Crystal  Symmetry  System  Method  Result
AlRhTiMg  No. 216  fixed MgTiRhGa cell  PBEsol  lowest optical phonon at the zone centre (negative if imaginary) 186.9 cm⁻¹; mean electronic relative permittivity 23.37; long-wavelength refractive index (mean over directions) 4.835; birefringence (extraordinary less ordinary index) 0.000
ZnPt₂ScLa  No. 119  biaxial ε∥ = +1.5%, (001) plane  PBEsol  lowest optical phonon at the zone centre (negative if imaginary) 70.12 cm⁻¹